First-principles data

the Rh-Cu-Zn compound Rh$_2$CuZn (No. 123) was studied in r2SCAN, where its magnetic moment equals 0.24 μB/atom.
lithium chromium zirconium sulfide (Li$_3$Cr$_2$ZrS$_6$) (No. 12) was studied in r2SCAN, where its magnetic moment equals 0.00 μB/atom.